Calculated properties

[r2SCAN+rVV10] YCuMgTe3 (space group P21/m): shortest Cu–Cu bond length = 2.56 angstrom, shortest Cu–Te distance = 2.63 angstrom, shortest Mg–Te distance = 2.92 angstrom, shortest Y–Te distance = 3.07 angstrom
[OFR2] MnP-type zirconium monotelluride, +4.5% shear strain between [010] and [001]: DOS within ~0.2 eV of EF = 0.413 states/eV per atom, strain energy per atom = 7.512 meV atom⁻¹, shear stress τ = 2.199 GPa